crystal & space group & case & functional & remark & number of unpaired electrons per defect of charge 0 & number of unpaired electrons per defect of charge -1 \\
\hline
PdBaTeO$_{6}$ & P312 & K atom occupying a Ba lattice site ($\mathrm{K_{Ba}}$) & r²SCAN with HSE06 band edges & further charges may be stable & 1 & 0.00 \\